Task: estimate the DFT (r2SCAN) result for RuMoVNb in P4mm.
Answer: mean atoms-in-molecules (AIM) basin volume for Nb 13.6 Å³, mean atoms-in-molecules (AIM) basin volume for V 10.4 Å³, mean atoms-in-molecules (AIM) basin volume for Mo 17.4 Å³ and mean atoms-in-molecules (AIM) basin volume for Ru 18.8 Å³

Q: What does r2SCAN+rVV10 give for TlAg2ICl2 in P21/m?
A: The mean atoms-in-molecules (AIM) basin volume for Tl is 31.3 Å³, the mean atoms-in-molecules (AIM) basin volume for Ag is 19.8 Å³, the mean atoms-in-molecules (AIM) basin volume for I is 40.6 Å³ and the mean atoms-in-molecules (AIM) basin volume for Cl is 27.9 Å³.

Task: estimate the DFT (r2SCAN) result for PmO<sub>2</sub>H in P2<sub>1</sub>/m.
Answer: mean atoms-in-molecules (AIM) basin volume for Pm 16.1 Å³, mean atoms-in-molecules (AIM) basin volume for O 15.1 Å³ and mean atoms-in-molecules (AIM) basin volume for H 2.8 Å³

Q: What does DFT (r2SCAN) give for V<sub>3</sub>CSe<sub>3</sub> in P2<sub>1</sub>/m?
A: The mean atoms-in-molecules (AIM) basin volume for V is 9.3 Å³, the mean atoms-in-molecules (AIM) basin volume for C is 12.0 Å³ and the mean atoms-in-molecules (AIM) basin volume for Se is 25.3 Å³.